[r2SCANh] CaSrGe₂O₆ in #31: cell volume V (20 atoms) = 212.0 Å³, volume per atom = 10.60 Å³
[r2SCAN] CoSn-type InNi: cell volume V = 102.1 Å³, number of formula units Z = 3, volume per atom = 17.02 Å³
[revTPSS] ZrNbN2 in P4/mmm: cell volume V (Z = 1) = 45.37 Å³
[EAM (force field)] Ta in R-3m: cell volume V (hexagonal axes, 9 atoms) = 159.7 Å³
[r2SCAN] IrMnTiSi in #216: cell volume V = 203.4 Å³, number of formula units Z = 4
[MACE-MPA-0 (machine-learned potential)] CuAgPS₄ in #82: cell volume V = 309.0 Å³, number of formula units Z = 2
[PBEsol] ZnFeLa₂O₆ in #148: cell volume V (hexagonal axes, Z = 3) = 342.5 Å³
[PBEsol] InGa2N3 in Cmc21: cell volume V = 301.9 Å³, number of atoms in the cell = 24
[LDA] CaO2 in Pa-3: cell volume V = 150.0 Å³, number of formula units Z = 4
[r2SCAN] orthorhombic Y₃Ge₅: cell volume V (64 atoms) = 1377 Å³
[GFN1-xTB (tight binding)] SnSi₂ in #8: cell volume V = 601.6 Å³, number of atoms in the cell = 24
[r2SCAN] EuCO2Cl in C2/m: cell volume V (20 atoms) = 310.8 Å³
[PET-OMat-S (machine-learned potential)] Li2MgSnSe4 in P2/m: cell volume V (Z = 1) = 171.4 Å³
[r2SCAN] Ni₂NdAs₂ in #139: cell volume V (Z = 2) = 166.4 Å³, volume per atom = 16.64 Å³
[r2SCAN] Cd₂SSe in #70: cell volume V = 694.3 Å³, number of formula units Z = 8, volume per atom = 21.70 Å³
[PET-OMat-S (machine-learned potential)] AgTiZr in #107: cell volume V (6 atoms) = 116.5 Å³
[r2SCAN] In₂SeBr₃Cl in #42: cell volume V (28 atoms) = 950.2 Å³
[HSE06] ZnAuZrMg in #216: cell volume V (Z = 4) = 291.6 Å³, volume per atom = 18.22 Å³
[TM] Ir₃Fe in #166: cell volume V (hexagonal axes, 12 atoms) = 163.2 Å³, volume per atom = 13.60 Å³
[r2SCAN] Ir₇Mn₄Si₆ in #229: cell volume V (34 atoms) = 488.2 Å³, volume per atom = 14.36 Å³
[optB88-vdW] W₂SSe₃ in #31: cell volume V = 249.8 Å³, number of formula units Z = 2
[r2SCAN+U] NaHg2UCl6 in Fm-3m: cell volume V = 1264 Å³, number of atoms in the cell = 40, volume per atom = 31.59 Å³
[optPBE-vdW] BiMg₂KCsSb in #39: cell volume V (48 atoms) = 1737 Å³
[LDA] In₂AgAsSe₂ in #119: cell volume V (12 atoms) = 319.4 Å³